DFT results

In3GaAs4 (#215) was studied in PET-OMAD-S (machine-learned potential), where its unit cell volume equals 214.6 Å³ and its number of formula units Z equals 1.
Within MACE-MPA-0 (machine-learned potential), NiPdTi2 (#6) (remark: doubtful) is found to have a unit cell volume of 58.37 Å³, a number of atoms in the cell of 4 and a volume per atom of 14.59 Å³.
Within r²SCAN, MgCd3Te4 (#31) is found to have a cell volume V of 558.6 Å³ and a number of formula units Z of 2.
Within r²SCAN, SrLaAg2Ge2 (#164) is found to have a cell volume V (6 atoms) of 149.9 Å³ and a volume per atom of 24.99 Å³.
Within r²SCAN, Ba2PaAmO6 (R-3m) is found to have a unit cell volume (hexagonal axes, 30 atoms) of 536.1 Å³.
Bi2Mg10Te7 (#44) was studied in r²SCAN+rVV10, where its conventional cell volume (38 atoms) equals 1250 Å³.
Within r²SCAN+rVV10, Cd4ZnTe5 (#82) is found to have a unit-cell volume (20 atoms) of 663.4 Å³.
Within PBEsol, HgGeS (#156) is found to have a unit cell volume (3 atoms) of 73.05 Å³.
Within r²SCAN+SOC, In2Ga2AsSb3 (#166) is found to have a volume of the unit cell (hexagonal axes, 24 atoms) of 591.8 Å³ and a volume per atom of 24.66 Å³.
Within PBE, uranyl chloride (#62) is found to have a unit cell volume (Z = 4) of 454.0 Å³.
Within r²SCAN+U, Ca2CoSbO6 (#11) is found to have a cell volume (20 atoms) of 232.0 Å³ and a volume per atom of 11.60 Å³.
Na3Ir3SeS5 (#8) was studied in PET-OMAD-S (machine-learned potential), where its unit-cell volume (24 atoms) equals 429.5 Å³.